DFT results

CdInPSe (R3m) | r2SCAN+rVV10 | elastic constant (C11): 99.0 GPa | elastic constant (C12): 44.5 GPa | elastic constant (C13): 40.1 GPa | elastic constant (C33): 109 GPa | elastic constant (C44): 19.7 GPa | elastic constant (C14): -8.5 GPa
MnFeRu4Ga2 (P4/mmm, No. 123) | DFT (r2SCAN) | elastic constant (C11): 422 GPa | elastic constant (C12): 99.5 GPa | elastic constant (C13): 172 GPa | elastic constant (C33): 347 GPa | elastic constant (C44): 157 GPa | elastic constant (C66): 88.1 GPa